DFT results

Task: estimate the r2SCAN+rVV10 result for Ba2PdP in P21/m.
Answer: bare conduction-electron plasma energy Ep 2.08 eV, lowest of the three principal unscreened plasma energies 1.15 eV, energy of the lowest-lying plasmon 9.45 eV, solar absorptance αs (opaque) 63 %, T_vis of a 10 nm film 41 % and width of the hyperbolic region 0.00 eV